DFT results

According to r²SCAN, LaAg2Ga2 in I4/mmm has an intensity reflection coefficient at 450 nm of 47 %, an intensity reflection coefficient at 550 nm of 53 %, an intensity reflection coefficient at 633 nm of 57 % and an intensity reflection coefficient at 650 nm of 58 %. According to r²SCAN, Ag1 Pd1 in Pmmn, No. 59 has an intensity reflection coefficient at 450 nm of 54 %, an intensity reflection coefficient at 550 nm of 57 %, an intensity reflection coefficient at 633 nm of 59 % and an intensity reflection coefficient at 650 nm of 60 %. At the r²SCAN level, Sc2RhGa3 in P63/mmc shows an intensity reflection coefficient at 450 nm of 45 %, an intensity reflection coefficient at 550 nm of 54 %, an intensity reflection coefficient at 633 nm of 52 % and an intensity reflection coefficient at 650 nm of 52 %. At the r²SCAN level, diiron silicide (Fe$_{2}$Si) in P$\bar{6}$2m, No. 189 shows an intensity reflection coefficient at 450 nm of 53 %, an intensity reflection coefficient at 550 nm of 58 %, an intensity reflection coefficient at 633 nm of 62 % and an intensity reflection coefficient at 650 nm of 62 %. At the r²SCAN level, Ca1 Cu4 Ni2 in I4/mmm, No. 139 shows an intensity reflection coefficient at 450 nm of 55 %, an intensity reflection coefficient at 550 nm of 58 %, an intensity reflection coefficient at 633 nm of 58 % and an intensity reflection coefficient at 650 nm of 58 %. According to r²SCAN, LaPdAuGa2 in P4/nmm has an intensity reflection coefficient at 450 nm of 45 %, an intensity reflection coefficient at 550 nm of 59 %, an intensity reflection coefficient at 633 nm of 62 % and an intensity reflection coefficient at 650 nm of 62 %. According to r²SCAN, Mn1 Zr2 in P$\bar{3}$m1, No. 164 has an intensity reflection coefficient at 450 nm of 53 %, an intensity reflection coefficient at 550 nm of 58 %, an intensity reflection coefficient at 633 nm of 57 % and an intensity reflection coefficient at 650 nm of 57 %. At the r²SCAN level, Ag3 Ga4 In1 Sr2 in P$\bar{4}$m2, No. 115 shows an intensity reflection coefficient at 450 nm of 48 %, an intensity reflection coefficient at 550 nm of 60 %, an intensity reflection coefficient at 633 nm of 66 % and an intensity reflection coefficient at 650 nm of 67 %. According to r²SCAN, WCo2Ni in P4/mmm has an intensity reflection coefficient at 450 nm of 66 %, an intensity reflection coefficient at 550 nm of 65 %, an intensity reflection coefficient at 633 nm of 66 % and an intensity reflection coefficient at 650 nm of 66 %. At the r²SCAN level, C15 HfCo2 in Fd-3m shows an intensity reflection coefficient at 450 nm of 58 %, an intensity reflection coefficient at 550 nm of 60 %, an intensity reflection coefficient at 633 nm of 64 % and an intensity reflection coefficient at 650 nm of 63 %. At the r²SCAN level, Ga1 Nb5 Ta2 in I4/mmm, No. 139 shows an intensity reflection coefficient at 450 nm of 51 %, an intensity reflection coefficient at 550 nm of 60 %, an intensity reflection coefficient at 633 nm of 68 % and an intensity reflection coefficient at 650 nm of 68 %. According to r²SCAN, Ba2 In3 Mg1 Pt2 in Cm, No. 8 has an intensity reflection coefficient at 450 nm of 49 %, an intensity reflection coefficient at 550 nm of 47 %, an intensity reflection coefficient at 633 nm of 50 % and an intensity reflection coefficient at 650 nm of 51 %.